Compound & Space group & Functional & Average interband ε₂ between 800 and 2500 nm \\
\hline
SrAg2GaSn & Imm2 & r2SCAN meta-GGA & 20 \\
hexagonal Sn2NiSc6 & P-62m, no. 189 & r2SCAN meta-GGA & 23 \\
rhombohedral Al2AgPr & R-3m, no. 166 & r2SCAN meta-GGA & 34 \\
monoclinic AlSr3Ge3 & C2/m, no. 12 & r2SCAN meta-GGA & 16 \\
orthorhombic HfY3As4 & Cmmm, no. 65 & r2SCAN meta-GGA & 3.4 \\
Y4Pd15Bi & P4/mmm & r2SCAN meta-GGA & 23 \\
monoclinic Au5Rh2La4 & P2/m, no. 10 & r2SCAN meta-GGA & 34 \\
orthorhombic Ni2Hf3Si3 & Cmcm, no. 63 & r2SCAN meta-GGA & 27 \\
Ca2Cu3AgP4 & P-4m2 & r2SCAN meta-GGA & 17 \\
rhombohedral AlZn6PdBa2 & R-3m, no. 166 & r2SCAN meta-GGA & 42 \\
monoclinic SnIn2Ba2 & C2/m, no. 12 & r2SCAN meta-GGA & 18 \\
tetragonal Al2Ir2Sr & I4/mmm, no. 139 & r2SCAN meta-GGA & 26 \\
monoclinic Ga3ZnBa2 & Cm, no. 8 & r2SCAN meta-GGA & 18 \\
tetragonal GaAg3Pd4 & I4/mmm, no. 139 & r2SCAN meta-GGA & 32 \\
orthorhombic PtRhYLa & Amm2, no. 38 & r2SCAN meta-GGA & 27 \\
orthorhombic ZnAg4 & Immm, no. 71 & r2SCAN meta-GGA & 6.6 \\